r²SCAN predicts that a (10-11)-oriented Nb6Zn7 surface (space group R-3m) (top layer half a layer of Zn, then 2 Zn) has an electron work function of 4.40 eV.
r²SCAN gives Co6Hf2SiW4 (space group R-3m) a shear modulus of 148 GPa and a tensile modulus of 373 GPa.
OFR2 gives CoMn3Nb2 (space group R-3m) (remark: doubtful: it includes the strain energy of another functional's geometry) a formation enthalpy of -0.17 eV per atom.
r²SCAN predicts that a (1 1 6)-oriented Ga2Ti surface (space group I4_1/amd) (top layer Ga2Ti, then Ga2Ti) has a mean in-plane tensile surface stress of 2.9 N/m.
r²SCAN predicts that Ti on Si(001) has a specific interface energy γi of -1.35 J/m^2.
GGA-PBEsol predicts that a (1 0 1)-oriented As2PdZr surface (space group P4/nmm) (14.2 Å thick) has a density of states within about 0.2 eV of the Fermi energy of 0.520 states/eV per atom.
r²SCAN gives ScGa3/6H-SiC(000-1) a specific interface energy γi of 1.38 J/m^2.
r²SCAN predicts that AuPZr3 (space group Cmcm) has a PDOS(EF) of zirconium 4d orbitals per eV per atom of Zr of 1.10, a PDOS(EF) of gold 5d orbitals per eV per atom of Au of 0.19 and a PDOS(EF) of phosphorus 3p orbitals per eV per atom of P of 0.066.
r²SCAN+rVV10 shifted to the HSE06 gap gives Fr2RbYBr6 (space group Fm-3m) a RI (long-wavelength limit) of 1.71, an electronic dielectric constant of 2.93, a n(589 nm) of 1.74, an Abbe value of 32, a photon energy hν at the 1 per micron onset of direct absorption of 5.50 eV and a calculated excess of the optical onset over the energy gap of 0.23 eV.
r²SCAN+rVV10 shifted to the HSE06 gap predicts that Sc2Se6Tl3Y (space group C2/m) has a calculated excess of the optical onset over the energy gap of 1.06 eV, a photon energy hν at the 10 per micron onset of direct absorption of 2.96 eV, a direct contribution to the absorption coefficient at 589 nm of 0.18 per μm and an ideal solar cell efficiency for a 0.5 μm thick absorber with direct absorption only of 8.1 %.
HSE06 predicts that CdCs2F6Ni (space group Fm-3m) (remark: not the ground state) has a calculated density of 5.575 g/cm3, a mean NN distance of 2.288 Å, a lattice parameter a of 8.691 Å and a mean Cs–neighbor distance (12 nearest neighbors) of 3.075 Å.
r²SCAN+rVV10 predicts that AgCa2Sb (space group Fm-3m) has a formation enthalpy of -0.76 eV per atom.
r²SCAN+rVV10 gives Br3H (space group P-1) a hole mass along an axis tilted 25° from [110] of 0.75 mₑ, a hole mass along an axis tilted 12° from [1−10] of 2.2 mₑ and a hole effective mass at 8° from the normal to the ab plane of 18 mₑ.
HSE06 predicts that an Al-on-La antisite (AlLa) in non-crystalline LaAlO (atomic ratio La:Al:O = 20:20:60) (remark: this method missed its lab check; a learned potential made the glass; only 3 of 6 sites gave a value) has a standard deviation of the vertical -1 → 0 trap level above the valence band edge, taken over sites of 0.26 eV.
r²SCAN predicts that Ag3Ga4Mg2 (space group C2/m) has an ε2^inter(0.5 eV) of 142, an ε2^inter(0.75 eV) of 83, an ε2^inter(1 eV) of 58, an ε2^inter(1.25 eV) of 41, an ε2^inter(1.5 eV) of 33 and an ε2^inter(2 eV) of 19.
r²SCAN gives Mg2Si2Zn (space group P-1) a second-order elastic constant C24 of -18.8 GPa, a second-order elastic constant C25 of 1.1 GPa, a second-order elastic constant C26 of -1.9 GPa, a second-order elastic constant C34 of 13.0 GPa, a second-order elastic constant C35 of 7.0 GPa and a second-order elastic constant C36 of -2.3 GPa.